Calculated properties

[r²SCAN] ScHf2Fe9 in No. 166: ΔE_hull = 35 meV/atom, cohesive energy of the solid = 5.04 eV atom⁻¹, electronic DOS g(E_F) = 0.47 per eV per atom, band value of the electronic specific heat coefficient = 13.3 mJ/(mol K²), mass density = 8.90 g/cm³, E_form (SOC) = -0.145 eV atom⁻¹
[r²SCAN] Mg4Au in No. 87: ΔE_hull = 87 meV/atom, cohesive energy of the solid = 2.31 eV atom⁻¹, electronic DOS g(E_F) = 0.33 per eV per atom, band value of the electronic specific heat coefficient = 3.85 mJ/(mol K²), mass density = 4.82 g/cm³, E_form (SOC) = -0.267 eV atom⁻¹
[r²SCAN] Ir2Sn3 in No. 15: ΔE_hull = 42 meV/atom, cohesive energy of the solid = 5.04 eV atom⁻¹, electronic DOS g(E_F) = 0.34 per eV per atom, band value of the electronic specific heat coefficient = 4.05 mJ/(mol K²), mass density = 11.3 g/cm³, E_form (SOC) = -0.223 eV atom⁻¹
[r²SCAN] Na3Be2F8 in R-3m: ΔE_hull = 73 meV/atom, cohesive energy of the solid = 4.34 eV atom⁻¹, electronic DOS g(E_F) = 0.93 per eV per atom, band value of the electronic specific heat coefficient = 28.6 mJ/(mol K²), mass density = 2.79 g/cm³
[r²SCAN] Sc6Ge2SbTe3 in No. 12: ΔE_hull = 10 meV/atom, cohesive energy of the solid = 4.66 eV atom⁻¹, electronic DOS g(E_F) = 0.24 per eV per atom, band value of the electronic specific heat coefficient = 6.7 mJ/(mol K²), mass density = 5.27 g/cm³, E_form (SOC) = -1.212 eV atom⁻¹
[r²SCAN] Sr2ZrOsO6 in No. 12: ΔE_hull = 21 meV/atom, cohesive energy of the solid = 6.22 eV atom⁻¹, electronic DOS g(E_F) = 0.21 per eV per atom, band value of the electronic specific heat coefficient = 5.0 mJ/(mol K²), mass density = 7.00 g/cm³, E_form (SOC) = -2.785 eV atom⁻¹
[r²SCAN] W3CrB2 in No. 42: ΔE_hull = 78 meV/atom, cohesive energy of the solid = 6.86 eV atom⁻¹, electronic DOS g(E_F) = 0.63 per eV per atom, band value of the electronic specific heat coefficient = 8.82 mJ/(mol K²), mass density = 14.78 g/cm³, E_form (SOC) = -0.225 eV atom⁻¹
[r²SCAN] Ca2Ni3Zn2 in C2/m: ΔE_hull = 92 meV/atom, cohesive energy of the solid = 3.16 eV atom⁻¹, electronic DOS g(E_F) = 0.51 per eV per atom, band value of the electronic specific heat coefficient = 8.40 mJ/(mol K²), mass density = 5.47 g/cm³
[r²SCAN] Ca2Pd6Sb in No. 12: ΔE_hull = 31 meV/atom, cohesive energy of the solid = 4.12 eV atom⁻¹, electronic DOS g(E_F) = 0.45 per eV per atom, band value of the electronic specific heat coefficient = 9.63 mJ/(mol K²), mass density = 8.14 g/cm³, E_form (SOC) = -0.632 eV atom⁻¹
[r²SCAN] Y3Co7Cu2 in R-3m: ΔE_hull = 38 meV/atom, cohesive energy of the solid = 4.55 eV atom⁻¹, electronic DOS g(E_F) = 0.47 per eV per atom, band value of the electronic specific heat coefficient = 13.3 mJ/(mol K²), mass density = 7.53 g/cm³
[r²SCAN] YCoSi3 in No. 107: ΔE_hull = 7 meV/atom, cohesive energy of the solid = 5.19 eV atom⁻¹, electronic DOS g(E_F) = 0.28 per eV per atom, band value of the electronic specific heat coefficient = 3.30 mJ/(mol K²), mass density = 4.98 g/cm³
[r²SCAN] Ni4PtGa in No. 74: ΔE_hull = 115 meV/atom, cohesive energy of the solid = 4.67 eV atom⁻¹, electronic DOS g(E_F) = 0.87 per eV per atom, band value of the electronic specific heat coefficient = 12.36 mJ/(mol K²), mass density = 11.58 g/cm³, E_form (SOC) = -0.144 eV atom⁻¹